Crystal & Space group & Theory & Maximum acousto-optical figure of merit n⁶p²/(ρv³) for longitudinal sound waves [10⁻¹⁵ s³/kg] & Largest Brillouin scattering figure of merit n⁷p²/ρv [10⁻⁹ m² s/kg] & Orientation-averaged dn/dp [10⁻³ per GPa] & Stress-optical constant C_max [per TPa] \\
\hline
Cs4SCl2 & Cmmm, No. 65 & r2SCAN+rVV10 & 148.49 & 764 & 91.86 & 43.48 \\
AgMgGaSe3 & Cm, No. 8 & r2SCAN+rVV10 & 27.60 & 108 & -3.37 & 52.51 \\